Computed values

When La solute in Ni at 900 K is calculated with r²SCAN, the grain boundary segregation free energy is -2.225 eV, the lowest site segregation energy ΔE_seg is -2.538 eV and the volume misfit of the solute atom is 16.344 Å3. We ran r²SCAN on Ga solute in Mo at 700 K and found that its grain boundary segregation free energy is -0.589 eV, its lowest site segregation energy ΔE_seg is -0.856 eV and its volume misfit of the solute atom is -1.346 Å3.